tetragonal NpGaTlBr6 in P42nm | r²SCAN+U | size of the spin moment per neptunium atom with spin-orbit interaction included: 2.85 Bohr magnetons